Calculated properties

ZrGaAl6 (space group Cmmm) | r2SCAN | energy above the hull (EAH): 121 meV per atom | crystal binding energy relative to isolated atoms: 3.91 eV/atom | DOS at EF: 0.37 per eV per atom | bare electronic specific heat coefficient γ: 7.04 mJ/(mol K²) | density ρ: 3.95 g/cc
AuCu3-type lanthanum tristannide | r2SCAN | superconducting gap Δ: 1.1 meV | relative variation of the superconducting energy gap Δ: 23 % | λL: 40 nm | coherence length: 83 nm | renormalized Sommerfeld coefficient γ0(1 + λep): 13 mJ/(K² mol of formula units) | DOS at EF summed over both spin channels: 0.65 per eV per atom [lab value: Sommerfeld coefficient = 11 mJ/(mol K²) (AuCu3 type)]
Rb2CaCuBr6 (space group P4/mmm) | r²SCAN+rVV10 | energy above the hull (EAH): 59 meV per atom | crystal binding energy relative to isolated atoms: 3.28 eV/atom | DOS at EF: 0.10 per eV per atom | bare electronic specific heat coefficient γ: 2.2 mJ/(mol K²) | density ρ: 3.97 g/cc
Sc3NiGa3Ge2 (space group P-62m), (10-10) surface, 5.7 Å film | PBEsol+DMFT | Sommerfeld parameter γ: 7.047 mJ/(mol K²)